Calculated properties

rhombohedral La4SrBa2O9 [#146] was studied in MACE-MPA-0 (machine-learned potential), where its unit cell volume (hexagonal axes) equals 941.3 Å³, its number of atoms in the cell equals 48 and its volume per atom equals 19.61 Å³. orthorhombic Pb3TlSe4 [#65] was studied in r²SCAN+rVV10, where its volume of the conventional unit cell (Z = 2) equals 455.5 Å³. Within DFT (r2SCAN), monoclinic Zn3AuSc6 [#11] is found to have a volume of the conventional unit cell (20 atoms) of 401.4 Å³. Within DFT (r2SCAN), orthorhombic Al2W [#71] is found to have a cell volume V of 90.48 Å³ and a number of atoms in the cell of 6. Within DFT (r2SCAN), beta-Sn [I41/amd] is found to have a volume of the unit cell of 109.7 Å³, a number of atoms in the cell of 4 and a volume per atom of 27.44 Å³. tetragonal CdGd2O2Se2 [#137] was studied in PBE+U, where its unit cell volume (14 atoms) equals 293.4 Å³. Within DFT (r2SCAN), hexagonal Zn2Pd3Ca [#191] is found to have a unit cell volume of 105.8 Å³ and a number of formula units Z of 1. trigonal Pt2YbBa2 [#164] was studied in DFT (r2SCAN), where its volume of the unit cell equals 184.5 Å³ and its number of atoms in the cell equals 5. spinel Al2CdO4 [#227] was studied in DFT (PBEsol), where its unit-cell volume equals 588.4 Å³ and its number of formula units Z equals 8. Within r²SCAN+rVV10, orthorhombic RuCu2Te3 [#29] is found to have a volume of the unit cell (Z = 12) of 1453 Å³ and a volume per atom of 20.18 Å³. Within r²SCAN+rVV10, tetragonal ScTlTe2 [#140] is found to have a volume of the unit cell (Z = 4) of 534.4 Å³ and a volume per atom of 33.40 Å³. Within DFT (r2SCAN), Cu11O6 [P-3m1] is found to have a volume of the conventional unit cell of 219.3 Å³ and a number of formula units Z of 1. Within DFT (r2SCAN), hexagonal FeNiRbF6 [#187] is found to have a cell volume of 279.0 Å³ and a number of atoms in the cell of 18. Ag2HgGeTe3S [Cm] was studied in r²SCAN+rVV10, where its volume of the conventional unit cell (Z = 2) equals 463.4 Å³ and its volume per atom equals 28.96 Å³. orthorhombic AlMnB [#65] was studied in DFT (r2SCAN), where its unit cell volume equals 130.4 Å³ and its number of atoms in the cell equals 12. Within SCC-DFTB (tight binding), tetragonal Si [#139] (remark: doubtful: it relaxed to a cell whose proportions differ from the given one's by over 8%) is found to have a unit-cell volume (2 atoms) of 33.58 Å³ and a volume per atom of 16.79 Å³. Within DFT (r2SCAN), hexagonal Zn3NiNb2 [#194] is found to have a unit cell volume (12 atoms) of 170.4 Å³ and a volume per atom of 14.20 Å³. Within r²SCAN+U, triclinic LiVO5P [#2] is found to have a cell volume V (32 atoms) of 338.9 Å³. Within SevenNet-l3i5 (machine-learned potential), TiZrC2 [R-3m] is found to have a conventional cell volume (hexagonal axes, 12 atoms) of 140.3 Å³. CuGaGeS4 [I-4] was studied in r²SCAN+rVV10, where its unit-cell volume equals 276.8 Å³ and its number of atoms in the cell equals 14. Within hybrid DFT (HSE06), BaGaH4 [C2/m] is found to have a unit-cell volume (24 atoms) of 367.0 Å³. Within DFT (r2SCAN), orthorhombic MoV6Nb [#38] is found to have a conventional cell volume (16 atoms) of 229.3 Å³. TlICl [I4/mmm] was studied in r²SCAN+rVV10, where its volume of the conventional unit cell (Z = 4) equals 428.3 Å³. rhombohedral Fe3Ba2O7 [#160] was studied in hybrid DFT (HSE06), where its unit cell volume (hexagonal axes, 72 atoms) equals 1352 Å³. Within DFT (r2SCAN), hexagonal InMoTiC [#186] is found to have a cell volume of 117.1 Å³ and a number of atoms in the cell of 8. Within EAM (force field), Pt2Ni3 [Pm] is found to have a volume of the conventional unit cell of 122.2 Å³ and a number of atoms in the cell of 10. monoclinic Mo11CoSr12O48 [#5] was studied in r²SCAN+U, where its unit cell volume equals 2100 Å³ and its number of formula units Z equals 2. Within MACE-MPA-0 (machine-learned potential), rhombohedral ZrCaPI [#160] is found to have a unit cell volume (hexagonal axes, Z = 3) of 302.2 Å³. Within DFT (PBEsol), cubic In [#225] is found to have a unit cell volume of 102.5 Å³ and a number of atoms in the cell of 4. orthorhombic Al3InN2Sb2 [#35] was studied in PET-OMAD-S (machine-learned potential), where its unit cell volume equals 308.6 Å³, its number of formula units Z equals 2 and its volume per atom equals 19.29 Å³. orthorhombic SnSrO2 [#59] was studied in r²SCAN+rVV10, where its unit cell volume (8 atoms) equals 164.1 Å³. rhombohedral AuRb2H [#166] was studied in DFT (r2SCAN), where its volume of the unit cell (hexagonal axes) equals 411.1 Å³ and its number of formula units Z equals 3.